Na3Cu3As2 [R-3m] was studied in r²SCAN shifted to the HSE06 gap, where its calculated absorption edge offset above E$_g$ equals 0.28 eV and its ideal solar conversion efficiency of a 0.5 micron thick PV cell without phonon-assisted absorption equals 23.0 %.
Within r²SCAN shifted to the HSE06 gap, CoGe [Pnma, No. 62] is found to have a calculated absorption edge offset above E$_g$ of 0.74 eV, a direct-transition absorption onset at α = 10 × 10⁴ cm⁻¹ of 2.03 eV, a linear absorption coefficient (direct transitions, 589 nm) of 17 per μm and an ideal solar conversion efficiency of a 0.5 micron thick PV cell without phonon-assisted absorption of 16.1 %.